{"formula": "Bi2S2Te", "sg": "R3m", "xc": "HSE06+D3", "unit cell volume (hexagonal axes) [Å³]": 431.3, "number of atoms in the cell": 15}
{"formula": "CaC2", "sg": "I4/mmm", "xc": "r2SCAN", "unit cell volume [Å³]": 95.40, "number of atoms in the cell": 6}
{"formula": "Ag5CuTi4", "sg": "Amm2", "xc": "HISS", "remark": "doubtful", "unit cell volume [Å³]": 346.1, "number of formula units Z": 2}
{"formula": "RuGdCaH6", "sg": "F-43m", "xc": "r2SCAN", "unit cell volume (36 atoms) [Å³]": 368.6}
{"formula": "In2Na3F5", "sg": "I4/mmm", "xc": "SevenNet-l3i5 (machine-learned potential)", "unit cell volume (Z = 2) [Å³]": 358.8, "volume per atom [Å³]": 17.94}
{"formula": "Bi4RuMn", "sg": "P2/m", "xc": "r2SCAN", "unit cell volume (6 atoms) [Å³]": 155.8}
{"formula": "L12 Zn3Nb", "xc": "r2SCAN", "unit cell volume [Å³]": 59.55, "number of atoms in the cell": 4, "volume per atom [Å³]": 14.89}
{"formula": "AlSc2YN4", "sg": "R3m", "xc": "MACE-MPA-0+D3(BJ) (machine-learned potential)", "unit cell volume (hexagonal axes, Z = 3) [Å³]": 269.1}
{"formula": "Hg3Cd2ZnS3Te3", "sg": "Cm", "xc": "PET-OMat-S+D3(BJ) (machine-learned potential)", "unit cell volume [Å³]": 697.7, "number of atoms in the cell": 24}
{"formula": "Sb2Te3", "sg": "Pnma", "xc": "optB88-vdW", "unit cell volume [Å³]": 689.4, "number of atoms in the cell": 20, "volume per atom [Å³]": 34.47}
{"formula": "InCd4Ba2Si3", "sg": "P-4m2", "xc": "AM05", "unit cell volume (10 atoms) [Å³]": 244.2}
{"formula": "Cs3HF2", "sg": "P-3m1", "xc": "PET-MAD-S 1.6 (machine-learned potential)", "unit cell volume [Å³]": 171.3, "number of atoms in the cell": 6}
{"formula": "Al3Ni2Ru", "sg": "P4/mmm", "xc": "PET-OMAD-S (machine-learned potential)", "unit cell volume [Å³]": 73.61, "number of formula units Z": 1}
{"formula": "Zn5S2SeTe2", "sg": "Cm", "xc": "r2SCAN", "unit cell volume (20 atoms) [Å³]": 470.7}
{"formula": "NaB15", "sg": "Imma", "xc": "r2SCAN+D4", "unit cell volume [Å³]": 500.5, "number of atoms in the cell": 64}
{"formula": "Cs2KRbSe2", "sg": "P-4m2", "xc": "GAM", "unit cell volume [Å³]": 294.2, "number of atoms in the cell": 6}
{"formula": "SrCo2NbN3", "sg": "Cmcm", "xc": "r2SCAN", "unit cell volume [Å³]": 413.0, "number of atoms in the cell": 28, "volume per atom [Å³]": 14.75}
{"formula": "Si3C2Ge", "sg": "I-4m2", "xc": "PET-MAD-S 1.6 (machine-learned potential)", "unit cell volume (12 atoms) [Å³]": 157.4, "volume per atom [Å³]": 13.11}
{"formula": "Ag2K3Rb3O2", "sg": "Pmmm", "xc": "PBE", "unit cell volume [Å³]": 339.4, "number of formula units Z": 1}
{"formula": "InLi", "sg": "Pm-3m", "xc": "LDA", "unit cell volume [Å³]": 35.16, "number of atoms in the cell": 2}
{"formula": "FeBa2I6", "sg": "Fm-3m", "xc": "LDA", "remark": "doubtful", "unit cell volume [Å³]": 1233, "number of formula units Z": 4}
{"formula": "CuLaGe", "sg": "P-6m2", "xc": "LDA", "unit cell volume (3 atoms) [Å³]": 62.02}
{"formula": "TiAg2S2Te", "sg": "Cmc21", "xc": "HSE06", "unit cell volume [Å³]": 617.8, "number of formula units Z": 4}
{"formula": "MoCa3O6", "sg": "P21/c", "xc": "r2SCAN", "unit cell volume (Z = 2) [Å³]": 255.6}
{"formula": "ZrPd6Sb", "sg": "P4/mmm", "xc": "PET-OMAD-S (machine-learned potential)", "unit cell volume [Å³]": 126.1, "number of atoms in the cell": 8}
{"formula": "Mg4Sb2S", "sg": "I4/mmm", "xc": "PET-MAD-S 1.6 (machine-learned potential)", "unit cell volume [Å³]": 336.1, "number of formula units Z": 2}
{"formula": "PbClI", "sg": "Pnma", "xc": "r2SCAN+rVV10", "remark": "doubtful: two programs disagree under rev-vdW-DF2", "unit cell volume (Z = 4) [Å³]": 362.1}
{"formula": "Ga5NiTaTi", "sg": "P4/mmm", "xc": "HSE06", "remark": "doubtful", "unit cell volume (Z = 1) [Å³]": 121.6}
{"formula": "AlGaK2O4", "sg": "P2/m", "xc": "MACE-MPA-0 (machine-learned potential)", "unit cell volume [Å³]": 96.24, "number of formula units Z": 1}
{"formula": "CrB-type NiPr", "xc": "PBE", "unit cell volume (8 atoms) [Å³]": 180.3}
{"formula": "monticellite (CaMgSiO4)", "sg": "Pnma", "xc": "r2SCAN", "unit cell volume (28 atoms) [Å³]": 338.8}
{"formula": "BaSiN2", "sg": "I-42d", "xc": "WC", "unit cell volume [Å³]": 230.4, "number of atoms in the cell": 16}